Formula; Space group; Method; Result
Mo2Pd6Ag; P-6m2; r2SCAN; "energy above the hull (EAH) 71 meV per atom; cohesive energy 4.31 eV per atom; DOS at the Fermi level 0.76 per eV per atom; Sommerfeld constant without mass enhancement 16.20 mJ/(mol K²); volumetric mass density 11.23 g/cc"
TiPd4Pt; C2/m; r2SCAN; "energy above the hull (EAH) 66 meV per atom; cohesive energy 4.94 eV per atom; DOS at the Fermi level 0.61 per eV per atom; Sommerfeld constant without mass enhancement 8.64 mJ/(mol K²); volumetric mass density 12.42 g/cc; spin-orbit-corrected formation energy per atom -0.478 eV per atom"